First-principles data

## Pd3Ni8As4 (Fm-3m, No. 225), gallium interstitial defect (Ga_i)
r2SCAN results
volume that one added Ga atom takes up: 24.4 Å³
change of the cell's net moment with one Ga atom added: 0.00 μB